Simulation summary

Within r2SCAN, SrCa2S3 (Immm) is found to have a ν of the strongest IR band of 221 1/cm, a maximum IR mode intensity of 691 km/mol, a total intensity of the IR-active modes of 2482 km/mol and a highest polar LO phonon frequency of 333 1/cm.
Within r2SCAN+rVV10 and r2SCAN, InAlSe<sub>2</sub> (#15) is found to have a ν of the strongest IR band of 326 1/cm, a maximum IR mode intensity of 490 km/mol, a total intensity of the IR-active modes of 1316 km/mol and a highest polar LO phonon frequency of 386 1/cm.